| formula | symmetry | theory | real permittivity ε′ at 633 nm | dielectric loss factor ε″ at 633 nm wavelength |
|---|---|---|---|---|
| tetragonal Ti₂Ir₂Au | P4/mbm | r2SCAN | 9.7 | 29 |
| monoclinic PtAu₂Ga₂Sn₂ | C2/m | r2SCAN | -11 | 22 |
| TiMo3Ga2C2 | P3m1 | r2SCAN | 5.4 | 17 |
| tetragonal Sr₂Cu₄GeSb₃ | P4̄m2 | r2SCAN | 5.4 | 7.2 |
| tetragonal Y₃AgGa₁₂ | P4/mmm | r2SCAN | -17 | 35 |
| orthorhombic Na₂HgIn₃ | Pmm2 | r2SCAN | -20 | 30 |
| rhombohedral Sc₂NSe | R3̄m | r2SCAN | 11 | 4.7 |
| rhombohedral BiIrS₂ | R3̄m | r2SCAN | 7.3 | 13 |
| monoclinic CuAu₂Sn₄ | C2/m | r2SCAN | -26 | 24 |
| tetragonal NiRhPt₂ | P4/mmm | r2SCAN | -23 | 26 |
| tetragonal LaAl₁₁ | I4₁/amd | r2SCAN | -41 | 26 |
| tetragonal YMg₄Pd₂ | P4₂/mnm | r2SCAN | -16 | 11 |